Computed values

At the DFT (r2SCAN) level, MgCd2CuO4 (Cmmm) (remark: doubtful: the cell and its end members may not have kept one structure) shows an energy of mixing from MgCd3O4 and MgCu3O4 in the Cmmm structure of 51.89 meV/atom.